TaV3C4 [Pm-3m]; MACE-MPA-0 (machine-learned potential); cell volume V (Z = 1): 76.98 Å³
ThGe2 [Cmcm]; PET-MAD-S 1.6 (machine-learned potential); cell volume V: 282.4 Å³; number of atoms in the cell: 12; volume per atom: 23.53 Å³